Computed values

Ta3MnIn2 [P4mm] | r²SCAN | magnetic moment: 0.00 μB/formula unit
CdSb2O6 [P42/mnm] | HSE06 | magnetic moment: 0.00 μB/formula unit
MgTe2 [P-3m1] | vdW-DF3-opt2 | magnetic moment: 0.00 μB/formula unit
Cs3Rh6Pb2Bi4 [I4/mmm] | r²SCAN | magnetic moment: 0.00 μB/formula unit
cubic AlAs | HSE06+D3 | magnetic moment: 0.00 μB/formula unit
EuRu4Sb12 [Im-3] | RPBE | magnetic moment: 6.44 μB/formula unit
Hf2Ti3Ni2Os3 [Immm] | r²SCAN | magnetic moment: 0.00 μB/formula unit
YAlSn2 [P4/mmm] | GGA-PBEsol | magnetic moment: 0.00 μB/formula unit
Co2PtNi3 [Amm2] | HSE06 (remark: another spin order may be lower) | magnetic moment: 6.86 μB/formula unit
AlMoReO8 [P21/m] | r²SCAN | magnetic moment: 0.00 μB/formula unit
Mn4Al3Ge [P4/mmm] | GGA-PBEsol (remark: another spin order may be lower) | magnetic moment: 6.23 μB/formula unit
Cu2InAlSe4 [I-4] | HSE06 | magnetic moment: 0.00 μB/formula unit
LaZn3Ga [I4mm] | r²SCAN | magnetic moment: 0.00 μB/formula unit
Cs4Cu4Se5 [C2/m] | r²SCAN | magnetic moment: 0.32 μB/formula unit
beta-Al2TiO5 [Cmcm] | r²SCAN | magnetic moment: 0.00 μB/formula unit
OsZn5 [Immm] | GGA-PBEsol | magnetic moment: 0.00 μB/formula unit
NiIn2AlO6 [R3] | LDA (remark: another spin order may be lower) | magnetic moment: 1.00 μB/formula unit
Ti8C2N3 [R-3m] | r²SCAN | magnetic moment: 0.00 μB/formula unit
ZnBiSb [C2/m] | r²SCAN | magnetic moment: 0.00 μB/formula unit
Sc5Pb3 [P63/mcm] | BEEF-vdW | magnetic moment: 0.00 μB/formula unit
BC9N2 [Cm] | r²SCAN+U+rVV10 | magnetic moment: 0.13 μB/formula unit
cotunnite-type PbBr2 [Pnma] | optB86b-vdW | magnetic moment: 0.00 μB/formula unit
Mo3S4 [R-3] | r²SCAN | magnetic moment: 0.00 μB/formula unit
ScNi2B2C [I4/mmm] | r²SCAN | magnetic moment: 0.00 μB/formula unit